Q: What does r2SCAN+rVV10 give for Y6RhBr10 in P-1?
A: The net moment is 1.00 μB/formula unit.

Q: What does HSE06 give for NaLiHgZnGa2S6 in C2?
A: The net moment is 0.00 μB/formula unit.

Task: estimate the r²SCAN result for Nb4WN3H2 in P-6m2.
Answer: net moment 0.84 μB/formula unit

Task: estimate the PBEsol result for RbNaIrF6 in P312 (remark: another spin order may be lower).
Answer: net moment 1.00 μB/formula unit

Task: estimate the HISS result for CsErTe2 in R-3m (remark: not the ground state).
Answer: net moment 3.0 μB/formula unit

Task: estimate the r²SCAN result for La2CI in R-3m.
Answer: net moment 0.15 μB/formula unit

Task: estimate the r²SCAN result for BeGa4S7 in Imm2.
Answer: net moment 0.00 μB/formula unit

Task: estimate the r²SCAN result for PdRuO4 in P2/m.
Answer: net moment 0.00 μB/formula unit

Q: What does HSE06 give for CaEuTi2O6 in I-42m (remark: another spin order may be lower)?
A: The net moment is 7.0 μB/formula unit.

Task: estimate the r2SCAN+rVV10 result for HgCd2S3 in Cmc21.
Answer: net moment 0.00 μB/formula unit

Task: estimate the PBEsol+SOC result for Mn2OSe in I-42d (remark: not the ground state).
Answer: net moment 9.91 μB/formula unit

Q: What does r²SCAN give for Co5PdCu2 in R3m (remark: another spin order may be lower)?
A: The net moment is 9.41 μB/formula unit.